According to r²SCAN, InIr₄Sn₆ (space group I4̄2m) has an E above hull of 80 meV/atom, a cohesive energy (E_coh) of 4.81 eV atom⁻¹, an electronic density of states at the Fermi level N(E_F) of 0.28 per eV per atom, a bare linear specific-heat coefficient γ_b of 7.3 mJ/(mol K²), a calculated density of 11.27 g/cm^3 and a spin-orbit-corrected formation energy per atom of -0.200 eV atom⁻¹.

According to r²SCAN, Cs2YCu3F12 (space group C2/m) has an E above hull of 34 meV/atom, a cohesive energy (E_coh) of 4.23 eV atom⁻¹, an electronic density of states at the Fermi level N(E_F) of 0.03 per eV per atom, a bare linear specific-heat coefficient γ_b of 1.1 mJ/(mol K²) and a calculated density of 4.42 g/cm^3.

At the r²SCAN level, CrNi₄ (space group I4/m) shows an E above hull of 45 meV/atom, a cohesive energy (E_coh) of 4.37 eV atom⁻¹, an electronic density of states at the Fermi level N(E_F) of 1.38 per eV per atom, a bare linear specific-heat coefficient γ_b of 16.30 mJ/(mol K²) and a calculated density of 8.81 g/cm^3.

At the r²SCAN level, Sc5Ag3 (space group P63/mcm) shows an E above hull of 70 meV/atom, a cohesive energy (E_coh) of 3.74 eV atom⁻¹, an electronic density of states at the Fermi level N(E_F) of 1.31 per eV per atom, a bare linear specific-heat coefficient γ_b of 24.72 mJ/(mol K²) and a calculated density of 5.33 g/cm^3.